{"formula": "Si2 Sr1 Zn4", "sg": "Cmmm, no. 65", "xc": "r2SCAN", "11 component of the elastic stiffness tensor in Voigt notation [GPa]": 154, "12 component of the elastic stiffness tensor in Voigt notation [GPa]": 49.9, "13 component of the elastic stiffness tensor in Voigt notation [GPa]": 21.6, "22 component of the elastic stiffness tensor in Voigt notation [GPa]": 129, "23 component of the elastic stiffness tensor in Voigt notation [GPa]": 41.5, "33 component of the elastic stiffness tensor in Voigt notation [GPa]": 151}
{"formula": "C5H16CdCl2O9P2", "sg": "P-1, no. 2", "xc": "r²SCAN+rVV10", "11 component of the elastic stiffness tensor in Voigt notation [GPa]": 29.4, "12 component of the elastic stiffness tensor in Voigt notation [GPa]": 11.0, "13 component of the elastic stiffness tensor in Voigt notation [GPa]": 7.8, "22 component of the elastic stiffness tensor in Voigt notation [GPa]": 34.9, "23 component of the elastic stiffness tensor in Voigt notation [GPa]": 11.7, "33 component of the elastic stiffness tensor in Voigt notation [GPa]": 17.1}
{"formula": "Se7 Sn5", "sg": "C2/m, no. 12", "xc": "r²SCAN+rVV10", "44 component of the elastic stiffness tensor in Voigt notation [GPa]": 16.5, "55 component of the elastic stiffness tensor in Voigt notation [GPa]": 16.7, "66 component of the elastic stiffness tensor in Voigt notation [GPa]": 26.3, "15 component of the elastic stiffness tensor in Voigt notation [GPa]": -2.9, "25 component of the elastic stiffness tensor in Voigt notation [GPa]": 1.9, "35 component of the elastic stiffness tensor in Voigt notation [GPa]": -1.0}
{"formula": "Ca6 Ni5 O15", "sg": "P2_1, no. 4", "xc": "r²SCAN+U and HSE06", "11 component of the elastic stiffness tensor in Voigt notation [GPa]": 175, "12 component of the elastic stiffness tensor in Voigt notation [GPa]": 74.6, "13 component of the elastic stiffness tensor in Voigt notation [GPa]": 102, "22 component of the elastic stiffness tensor in Voigt notation [GPa]": 190, "23 component of the elastic stiffness tensor in Voigt notation [GPa]": 60.6, "33 component of the elastic stiffness tensor in Voigt notation [GPa]": 217}
{"formula": "CoPdPt2O6", "sg": "Cmmm", "xc": "r²SCAN+U", "44 component of the elastic stiffness tensor in Voigt notation [GPa]": 31.7, "55 component of the elastic stiffness tensor in Voigt notation [GPa]": 69.8, "66 component of the elastic stiffness tensor in Voigt notation [GPa]": 111}
{"formula": "Al3 Ca3 Sn2 Zn1", "sg": "P-62m, no. 189", "xc": "r2SCAN", "11 component of the elastic stiffness tensor in Voigt notation [GPa]": 94.5, "12 component of the elastic stiffness tensor in Voigt notation [GPa]": 36.4, "13 component of the elastic stiffness tensor in Voigt notation [GPa]": 33.0, "33 component of the elastic stiffness tensor in Voigt notation [GPa]": 94.6, "44 component of the elastic stiffness tensor in Voigt notation [GPa]": 46.9}
{"formula": "Ba2CaLaSe4", "sg": "P2/m", "xc": "r²SCAN+rVV10", "46 component of the elastic stiffness tensor in Voigt notation [GPa]": 16.0}
{"formula": "B4 Ca1 Fe1", "sg": "Pbam, no. 55", "xc": "r2SCAN", "44 component of the elastic stiffness tensor in Voigt notation [GPa]": 180, "55 component of the elastic stiffness tensor in Voigt notation [GPa]": 180, "66 component of the elastic stiffness tensor in Voigt notation [GPa]": 204}
{"formula": "trigonal PtBi2", "sg": "P31m, no. 157", "xc": "r²SCAN+rVV10", "11 component of the elastic stiffness tensor in Voigt notation [GPa]": 109, "12 component of the elastic stiffness tensor in Voigt notation [GPa]": 46.4, "13 component of the elastic stiffness tensor in Voigt notation [GPa]": 38.9, "33 component of the elastic stiffness tensor in Voigt notation [GPa]": 58.7, "44 component of the elastic stiffness tensor in Voigt notation [GPa]": 17.7, "15 component of the elastic stiffness tensor in Voigt notation [GPa]": -8.1}
{"formula": "Ga2Cr4O9", "sg": "P-3c1", "xc": "r²SCAN+U", "11 component of the elastic stiffness tensor in Voigt notation [GPa]": 393, "12 component of the elastic stiffness tensor in Voigt notation [GPa]": 165, "13 component of the elastic stiffness tensor in Voigt notation [GPa]": 161, "33 component of the elastic stiffness tensor in Voigt notation [GPa]": 359, "44 component of the elastic stiffness tensor in Voigt notation [GPa]": 131, "14 component of the elastic stiffness tensor in Voigt notation [GPa]": -0.2}
{"formula": "MgZn11Ga", "sg": "C2/m", "xc": "r2SCAN", "11 component of the elastic stiffness tensor in Voigt notation [GPa]": 93.5, "12 component of the elastic stiffness tensor in Voigt notation [GPa]": 65.2, "13 component of the elastic stiffness tensor in Voigt notation [GPa]": 67.7, "22 component of the elastic stiffness tensor in Voigt notation [GPa]": 124, "23 component of the elastic stiffness tensor in Voigt notation [GPa]": 63.5, "33 component of the elastic stiffness tensor in Voigt notation [GPa]": 120}
{"formula": "Ge1 Mg1 N4 Sr3", "sg": "Pnna, no. 52", "xc": "r2SCAN", "11 component of the elastic stiffness tensor in Voigt notation [GPa]": 172, "12 component of the elastic stiffness tensor in Voigt notation [GPa]": 44.2, "13 component of the elastic stiffness tensor in Voigt notation [GPa]": 56.5, "22 component of the elastic stiffness tensor in Voigt notation [GPa]": 183, "23 component of the elastic stiffness tensor in Voigt notation [GPa]": 21.2, "33 component of the elastic stiffness tensor in Voigt notation [GPa]": 135}
{"formula": "alpha-AuSe", "xc": "r²SCAN+rVV10", "46 component of the elastic stiffness tensor in Voigt notation [GPa]": 2.3}
{"formula": "wurtzite-derived Zn3MoN4", "xc": "r2SCAN", "44 component of the elastic stiffness tensor in Voigt notation [GPa]": 57.2, "55 component of the elastic stiffness tensor in Voigt notation [GPa]": 58.8, "66 component of the elastic stiffness tensor in Voigt notation [GPa]": 61.5}
{"formula": "HfAu4", "sg": "Pnma", "xc": "r2SCAN", "11 component of the elastic stiffness tensor in Voigt notation [GPa]": 248, "12 component of the elastic stiffness tensor in Voigt notation [GPa]": 116, "13 component of the elastic stiffness tensor in Voigt notation [GPa]": 134, "22 component of the elastic stiffness tensor in Voigt notation [GPa]": 246, "23 component of the elastic stiffness tensor in Voigt notation [GPa]": 105, "33 component of the elastic stiffness tensor in Voigt notation [GPa]": 270}
{"formula": "LaRu2Ga2B", "sg": "P4/mmm", "xc": "r2SCAN", "11 component of the elastic stiffness tensor in Voigt notation [GPa]": 349, "12 component of the elastic stiffness tensor in Voigt notation [GPa]": 89.1, "13 component of the elastic stiffness tensor in Voigt notation [GPa]": 57.5, "33 component of the elastic stiffness tensor in Voigt notation [GPa]": 238, "44 component of the elastic stiffness tensor in Voigt notation [GPa]": 79.6, "66 component of the elastic stiffness tensor in Voigt notation [GPa]": 115}